DFT results

the Pd6HoLiO8 (110) surface (Pm-3, #200) was studied in r²SCAN+rVV10, where its surface formation energy equals 1.79 J/m2. PdCo3 (P63/mmc, #194) (magnetic ordering: ferromagnetic) was studied in PBEsol, where its net magnetization equals 1.43 μB per atom. Within r²SCAN, BeNa2Ge2O6 (Fdd2, #43) is found to have an average Bader charge of Na of 0.89 e, an average Bader charge of Be of 1.77 e, an average Bader charge of Ge of 2.47 e and an average Bader charge of O of -1.41 e. CdPbSSe (P63mc, #186) was studied in BEEF-vdW, where its electron effective mass equals 0.25 m_e.